r2SCAN run on SnTiBa2O6 in Fm-3m, absolute temperature 600 K finished: cubic forces at classical thermal displacements percent of harmonic = 20, four phonon percent of heat carrying phonons scattering = 11, tunnelling percent of conductivity = 15
SevenNet-l3i5+D3(BJ) (machine-learned potential) run on C2H8CdI2N4Te2 in P2_1/c finished: bulk modulus = 11 GPa
r2SCAN run on Sn2Rh2Ca in P4/nmm finished: states at the Fermi level per eV per atom of its element (Ca 3d) = 0.35, states at the Fermi level per eV per atom of its element (Rh 4d) = 0.45, states at the Fermi level per eV per atom of its element (Sn 5s) = 0.046, states at the Fermi level per eV per atom of its element (Sn 5p) = 0.44
PBEsol run on OsSi4P4 in P1 finished: volume = 16.7 Å³ per atom
r2SCAN run on La2Ni3IrAs4 in P-4m2 finished: resistivity times mean free path along worst axis = 35.6 ×10⁻¹⁶ Ω m², spin polarisation of current = 30 %
HSE06 run on Co2Mn3O8 in Pmn21 finished: calculated band gap = 2.37 eV
r2SCAN run on PtAc2SrO6 in P2_1/c finished: energy above hull = 4 meV/atom, cohesive energy = 5.83 eV/atom, density = 9.02 g/cm³, formation energy with spin-orbit coupling = -2.685 eV/atom
r2SCAN run on PbCaLi in P-6m2 finished: mean Bader basin volume (Li) = 4.2 Å³, mean Bader basin volume (Ca) = 16.3 Å³, mean Bader basin volume (Pb) = 56.9 Å³
LDA run on C10H20MgO12 in P-1, under 1.5 GPa pressure finished: mean electron effective mass = 1.91 electron masses
r²SCAN+U run on NpMnCs2O6 in I4/mmm finished: field gradient Vzz (Cs) = -3.99 ×10²¹ V/m², field gradient's asymmetry (Cs) = 0.00, quadrupole coupling size (Cs) = 0.331 MHz, highest NQR line (Cs) = 0.071 MHz, field gradient Vzz (Mn) = 10.8 ×10²¹ V/m², field gradient's asymmetry (Mn) = 0.00
r²SCAN+rVV10 run on RuAg2O2F4 in C2/m finished: energy above hull = 48 meV/atom, cohesive energy = 3.76 eV/atom, density = 5.76 g/cm³
r2SCAN run on Au4Si in Im-3m finished: plasmonic quality −ε1/ε2 at 633 nm = 0.35, sunlight absorbed by an opaque piece = 33 %, daylight through a 10 nm film = 18 %, mean interband ε2 from 800 to 2500 nm = 65
SevenNet-0 (machine-learned potential) run on Ni6Pt2Fe6CoMn in Cm finished: transverse speed of sound in a polycrystal = 2.124 km/s, elastic Debye temperature = 311.5 K
r2SCAN run on rhombohedral KNbO3 in R3m (remark: signs depend on the cell's orientation) finished: Pockels coefficient (r33) = -30.6 pm/V, Pockels coefficient (r51) = -27.2 pm/V, Pockels coefficient (r13) = -16.8 pm/V, Pockels coefficient (r22) = 11.2 pm/V
r²SCAN+rVV10 run on ZnCuRh2Sr4 in P-6m2 finished: calculated band gap = 0.00 eV
r²SCAN+rVV10 run on Bi3SnSb6 in P1 finished: spin polarisation of the current, negative for the minority spin = 0.00 %, root-mean-square Fermi velocity = 8.02 10⁵ m/s, lowest plasma frequency of any direction = 2.77 eV, resistivity times mean free path = 31.9 10⁻¹⁶ Ω m², resistivity times mean free path, along the best axis = 24.9 10⁻¹⁶ Ω m², resistivity times mean free path, along the worst axis = 47.0 10⁻¹⁶ Ω m²